Simulation summary

We ran r²SCAN on MoRh5Zn4 in No. 123 and found that its hull distance is 37 meV atom⁻¹, its E_coh is 4.25 eV atom⁻¹, its total density of states (TDOS) at EF is 0.54 per eV per atom, its bare Sommerfeld coefficient is 12.8 mJ/(mol K²) and its density ρ is 10.7 g/cm³.
When Ag4AuBa7 in No. 8 is calculated with r²SCAN, the hull distance is 59 meV atom⁻¹, the E_coh is 2.69 eV atom⁻¹, the total density of states (TDOS) at EF is 0.71 per eV per atom, the bare Sommerfeld coefficient is 20.2 mJ/(mol K²), the density ρ is 5.10 g/cm³ and the SOC-corrected formation energy is -0.262 eV atom⁻¹.
When AuNb2Rh in No. 123 is calculated with r²SCAN, the hull distance is 1 meV atom⁻¹, the E_coh is 5.75 eV atom⁻¹, the total density of states (TDOS) at EF is 0.63 per eV per atom, the bare Sommerfeld coefficient is 5.92 mJ/(mol K²), the density ρ is 12.36 g/cm³ and the SOC-corrected formation energy is -0.348 eV atom⁻¹.
When BaCd in No. 221 is calculated with r²SCAN, the hull distance is 0.0 meV atom⁻¹, the E_coh is 1.90 eV atom⁻¹, the total density of states (TDOS) at EF is 0.71 per eV per atom, the bare Sommerfeld coefficient is 3.34 mJ/(mol K²) and the density ρ is 5.45 g/cm³.
We ran r²SCAN on Eu2Pb in Pnma and found that its hull distance is 0.0 meV atom⁻¹, its E_coh is 3.08 eV atom⁻¹, its total density of states (TDOS) at EF is 0.12 per eV per atom, its bare Sommerfeld coefficient is 0.84 mJ/(mol K²), its density ρ is 8.29 g/cm³ and its SOC-corrected formation energy is -0.703 eV atom⁻¹.
When HfPd12Au6 in R-3 is calculated with r²SCAN, the hull distance is 0.0 meV atom⁻¹, the E_coh is 4.28 eV atom⁻¹, the total density of states (TDOS) at EF is 0.39 per eV per atom, the bare Sommerfeld coefficient is 17.5 mJ/(mol K²), the density ρ is 14.49 g/cm³ and the SOC-corrected formation energy is -0.285 eV atom⁻¹.
We ran r²SCAN on Ag2CdSiS4 in I-42m and found that its constant-volume heat capacity at 50 K is 67.2 J/(mol K), its constant-volume heat capacity at 100 K is 112.0 J/(mol K), its constant-volume heat capacity at 200 K is 160.0 J/(mol K), its constant-volume heat capacity at 298 K is 178.4 J/(mol K), its constant-volume heat capacity at 600 K is 193.6 J/(mol K) and its constant-volume heat capacity at 1000 K is 197.6 J/(mol K).
We ran PBEsol+DMFT on beta-MoGe2 in I4/mmm (-1.6% uniaxial strain along [001]) and found that its Sommerfeld coefficient γ is 0.792 mJ/(mol K²).
We ran PBEsol+DMFT on Al5CoPt2 in No. 139 and found that its Sommerfeld coefficient γ is 8.192 mJ/(mol K²).
We ran PBEsol+DMFT on CInV2 in No. 194 and found that its Sommerfeld coefficient γ is 6.676 mJ/(mol K²).
We ran r²SCAN on V11CrB8 in P2/m and found that its hull distance is 3 meV atom⁻¹, its E_coh is 6.00 eV atom⁻¹, its total density of states (TDOS) at EF is 0.24 per eV per atom, its bare Sommerfeld coefficient is 11.6 mJ/(mol K²) and its density ρ is 6.00 g/cm³.
We ran r²SCAN on Au6Ba2GeSi in No. 12 and found that its hull distance is 64 meV atom⁻¹, its E_coh is 3.85 eV atom⁻¹, its total density of states (TDOS) at EF is 0.35 per eV per atom, its bare Sommerfeld coefficient is 8.2 mJ/(mol K²), its density ρ is 10.79 g/cm³ and its SOC-corrected formation energy is -0.531 eV atom⁻¹.